DFT results

HSE run on NbCuNi6 (space group #65) finished: calculated band gap = 0.00 eV